* Ag4AlBa2Zn3 in P-4m2: DFT-r2SCAN mean net atomic charge of Ba from Bader analysis 1.26 e, mean net atomic charge of Ag from Bader analysis -0.79 e, mean net atomic charge of Zn from Bader analysis -0.02 e, mean net atomic charge of Al from Bader analysis 0.69 e
* CdGdPd in P-62m: DFT-r2SCAN ωp 3.42 eV, rms electron group velocity at EF 4.08 ×10⁵ m/s, λ × ρ0 18.8 ×10⁻¹⁶ Ω m², minimum plasma energy ħω_p 3.00 eV, ωp,max 4.13 eV, ρλ along the most favorable axis 13.1 ×10⁻¹⁶ Ω m²